Calculated properties

[r2SCAN+rVV10] monoclinic N2TeSe2 in C2/m: cell volume V = 258.3 Å³, number of formula units Z = 2
[SevenNet-0+D3(BJ) (machine-learned potential)] monoclinic ordered W0.5Mo0.5Se2 in Pm: unit cell volume (24 atoms) = 481.9 Å³, volume per atom = 20.08 Å³
[r²SCAN] tetragonal Ba2Rh3IrP4 in P-4m2: conventional cell volume (Z = 1) = 198.6 Å³
[HSE] Cs3AlCl6 in Fm-3m: cell volume V = 1395 Å³, number of atoms in the cell = 40
[GGA-PBEsol] AlGa2AsO7 in Cm: conventional cell volume (22 atoms) = 248.3 Å³
[r2SCAN+rVV10] trigonal Sr2PdC6H3 in P-3c1: unit-cell volume (Z = 2) = 289.7 Å³, volume per atom = 12.07 Å³
[r²SCAN] cubic BaSrAlSbO6 in F-43m: unit-cell volume (40 atoms) = 488.4 Å³, volume per atom = 12.21 Å³
[WC] tetragonal TaMoSi2As2 in P4mm: unit-cell volume (Z = 1) = 93.40 Å³, volume per atom = 15.57 Å³
[HSE] zinc blende SiGe in F-43m: cell volume = 171.1 Å³, number of formula units Z = 4
[GGA-PBEsol] orthorhombic YNiAl in Pnma: cell volume V (12 atoms) = 211.3 Å³
[PET-OMat-S (machine-learned potential)] tetragonal AgCuIn2S4 in I-42m: unit cell volume (Z = 2) = 373.7 Å³, volume per atom = 23.35 Å³
[GGA-PBEsol] trigonal CaBe2As2 in P-3m1: volume of the unit cell = 86.53 Å³, number of atoms in the cell = 5, volume per atom = 17.31 Å³
[r2SCAN+D3(BJ)] rhombohedral K3Au3Sb2 in R-3m: conventional cell volume (hexagonal axes) = 707.9 Å³, number of formula units Z = 3
[GGA-PBE] cubic CsRb in Pm-3m: cell volume = 205.2 Å³, number of formula units Z = 1
[r2SCAN+rVV10] hexagonal K6MgS4 in P63mc: unit-cell volume = 640.2 Å³, number of atoms in the cell = 22, volume per atom = 29.10 Å³
[HSE12s] rhombohedral Ir3SnPb2 in R32: unit cell volume (hexagonal axes) = 721.6 Å³, number of atoms in the cell = 36, volume per atom = 20.05 Å³